[HSE06] diamond-cubic Ge [Fd-3m], Ga on Ge's site next to Ga on Ge's site: pair binding energy for Fermi energy at mid-gap (energy cost of separating the pair) = -0.53 eV, pair binding energy for Fermi energy at the conduction band edge (energy cost of separating the pair) = -0.53 eV